{"formula": "kawazulite (Bi2Te2Se)", "case": "chlorine-on-tellurium substitution (Cl_Te)", "xc": "a hydrogen-like model (on r2SCAN+rVV10's band mass)", "remark": "a hydrogen-like estimate", "HSE06 ionization energy of the deepest defect level, measured from the nearer band edge [eV]": 0.00, "HSE06 chlorine donor ionization energy [eV]": 0.00}